Calculated properties

Crystal & Symmetry & Method & Remark & Mixing enthalpy with respect to R3 Ga$_2$SnI$_6$ and R3 Al$_2$SnI$_6$ [meV atom⁻¹] \\
\hline
AlGaI$_6$Sn & R3 & PBEsol+D3(BJ) & doubtful: it includes the strain energy of another functional's geometry & -10.51 \\